Simulation summary

| compound | space group | system | method | remark | result |
|---|---|---|---|---|---|
| Ag2Al2SSe3 | No. 5 | holes in the valence band | r2SCAN with spin–orbit coupling | - | Seebeck coefficient at 900 K (doping 1e+18 per cm³) 794 μV/K; Seebeck coefficient at 900 K (doping 1e+19 per cm³) 596 μV/K; Seebeck coefficient at 900 K (doping 1e+20 per cm³) 397 μV/K; Seebeck coefficient at 900 K (doping 1e+21 per cm³) 201 μV/K |
| C3HAg2N3O3 | No. 15 | - | HSE06 | - | computed least direct gap 3.72 eV; computed band gap with spin-orbit coupling 3.64 eV |
| Ni2O4Pb | No. 227 | - | r2SCAN | - | lowest optical phonon at the zone centre (negative if imaginary) 103.5 cm⁻¹ |
| Ti2P | Pnma | - | r2SCAN | - | formation energy -1.2 eV/atom |
| CaGa4O7 | No. 15 | - | HSE06 | - | computed smallest direct gap 4.438 eV |
| RbAgHfF6 | P312 | on the lattice of KAgHfF6 | r2SCAN | - | mean distance to the nearest neighbour 2.129 Å; mean distance from the Rb site to its 6 nearest neighbours 2.724 Å |
| a-Te0.49Se0.46Si0.05 | - | - | r2SCAN+rVV10 | a learned potential made the glass; its conductivities tend to be high | Cahill-Pohl minimum thermal conductivity at 300 K 0.22 W/(m K); Cahill-Pohl minimum thermal conductivity at high temperature 0.22 W/(m K); longitudinal speed of sound 2.04 km/s; transverse speed of sound 1.06 km/s |
| Fe2Pt8Rh | No. 12 | - | r2SCAN with spin–orbit coupling | - | magnetic anisotropy constant 3.04 MJ/m³; magnetic anisotropy energy 1.5 meV per magnetic atom; magnetic anisotropy field 11 T; magnetic hardness parameter 2.69; bound on the energy product 105 kJ/m³; spin magnetisation 0.73 T |
| LaAu4Zn2Al | R-3m | - | r2SCAN | - | volume 19 Å³/atom |
| Cs2MgH4 | I4/mmm | electrons | r2SCAN with spin–orbit coupling | - | Seebeck coefficient at 900 K (doping 1e+18 per cm³) -688 μV/K; Seebeck coefficient at 900 K (doping 1e+19 per cm³) -490 μV/K; Seebeck coefficient at 900 K (doping 1e+20 per cm³) -297 μV/K; Seebeck coefficient at 900 K (doping 1e+21 per cm³) -130 μV/K |
| Te3Y2 | No. 15 | - | r2SCAN+rVV10 | - | energy above hull 31 meV/atom; cohesive energy 4.89 eV/atom; density 5.38 g/cm³; formation energy with spin-orbit coupling -1.645 eV/atom |
| NiAs-type AlAs | P63/mmc | Al 2p3/2 core level | HSE06 | - | binding energy from the Fermi level 73.32 eV |
| NdZn(110) deposited on MgNb2O6(010) | - | - | r2SCAN+rVV10 | this method failed a lab check: work of separation | work of separation 1.90 J/m² |
| As2Pd3Y | No. 12 | - | r2SCAN | - | states at the Fermi level per eV per atom of its element (Y 4d) 0.46; states at the Fermi level per eV per atom of its element (Pd 4d) 0.34; states at the Fermi level per eV per atom of its element (As 4s) 0.032; states at the Fermi level per eV per atom of its element (As 4p) 0.41 |
| BaCu2Se2 | No. 139 | - | r2SCAN | - | static dielectric constant 23 |
| Zr2N2O | I4/mmm | - | PBEsol | - | static dielectric constant 15 |
| Ir4Sc4Y3 | No. 71 | - | r2SCAN | - | mean Bader basin volume (Y) 15.8 Å³; mean Bader basin volume (Sc) 12.0 Å³; mean Bader basin volume (Ir) 34.9 Å³ |
| Ca2S3Y | No. 164 | - | LDA | - | volume 21 Å³/atom |
| ScHBr2 | P63/mmc | (0001) surface | band alignment (HSE06, as a correction to r2SCAN+rVV10) | - | margin for making hydrogen at pH 7 by HSE06 0.93 eV; margin for making oxygen at pH 7 by HSE06 1.36 eV; limiting margin for splitting neutral water by HSE06 at the most stable face 0.93 eV |
| BiLaO4 | No. 14 | - | r2SCAN | - | rms displacement at 298 K (La, a) 0.080 Å; rms displacement at 298 K (La, b) 0.069 Å; rms displacement at 298 K (La, c) 0.067 Å; rms displacement at 298 K (Bi, a) 0.062 Å; rms displacement at 298 K (Bi, b) 0.061 Å; rms displacement at 298 K (Bi, c) 0.060 Å |
| F2LiNiO | No. 14 | - | r2SCAN+U | - | hole mass (along b) 3.2 m_e; hole mass (at 3° from a) 7.3 m_e |
| Ca4Se3S | P4/mmm | - | r2SCAN and r2SCAN+rVV10 | - | electronic permittivity 4.99; ionic permittivity 5.96; refractive index 2.23; birefringence 0.002; reflectance below the gap 0.145; electronic polarisability 27.3 Å³ per formula unit |
| BaSrLuAsO6 | F-43m | - | PBEsol | - | static dielectric constant 25 |
| Co3NbTi2 | No. 74 | (0 0 1) surface, film thickness 5.9 Å | HSE06 | doubtful: it includes the strain energy of another functional's geometry | surface energy 2.7 J/m2 |